DFT results

With DFT-PBEsol, we obtain for FePdN2 (No. 122) a volume of the conventional unit cell of 172.5 Å³, a number of atoms in the cell of 16 and a volume per atom of 10.78 Å³.
With hybrid DFT (HSE06), we obtain for Ta2Pd (P4/nmm) a volume of the conventional unit cell (6 atoms) of 101.5 Å³.
With r²SCAN+rVV10, we obtain for nevskite (BiSe) a volume of the conventional unit cell of 360.6 Å³, a number of formula units Z of 6 and a volume per atom of 30.05 Å³.
With r²SCAN+D4, we obtain for PN3S2Cl4 (No. 1) a volume of the conventional unit cell of 226.3 Å³, a number of atoms in the cell of 10 and a volume per atom of 22.63 Å³.
Calculations on In2Ga2AlP5 (R3m) with DFT (r2SCAN) yield a volume of the conventional unit cell (hexagonal axes, 30 atoms) of 673.0 Å³.
With DFT-PBEsol, we obtain for Ti2In2N (R-3m) a volume of the conventional unit cell (hexagonal axes) of 242.0 Å³ and a number of atoms in the cell of 15.
With SevenNet-0 (machine-learned potential), we obtain for CuAg3O4 (No. 69) a volume of the conventional unit cell of 454.8 Å³ and a number of atoms in the cell of 32.
Calculations on Y2GeBr2 (R-3m) with r²SCAN+rVV10 yield a volume of the conventional unit cell (hexagonal axes, 15 atoms) of 431.1 Å³.
Calculations on BaHgSe2 (No. 26) with vdW-DF3-opt2 yield a volume of the conventional unit cell of 494.7 Å³ and a number of formula units Z of 4.
Calculations on CsK2Cl3 (P-3m1) with DFT-PBEsol yield a volume of the conventional unit cell (Z = 1) of 201.6 Å³ and a volume per atom of 33.61 Å³.
With r²SCAN+rVV10, we obtain for SrCaSn (Pnma) a volume of the conventional unit cell (12 atoms) of 414.1 Å³ and a volume per atom of 34.51 Å³.
With r²SCAN+rVV10, we obtain for KCaSb (No. 216) a volume of the conventional unit cell (Z = 4) of 462.0 Å³ and a volume per atom of 38.50 Å³.
Calculations on InGaTe2 (P-6m2) with PBE+D3(BJ) yield a volume of the conventional unit cell (8 atoms) of 258.4 Å³.
Calculations on C6H9N3S2 (No. 4) with r²SCAN+D3(BJ)-ATM yield a volume of the conventional unit cell (Z = 2) of 469.0 Å³.
With HSEsol, we obtain for ScInS3 (No. 36) a volume of the conventional unit cell of 466.8 Å³ and a number of atoms in the cell of 20.
With LAK, we obtain for monoclinic MgWO4 a volume of the conventional unit cell of 132.1 Å³ and a number of formula units Z of 2.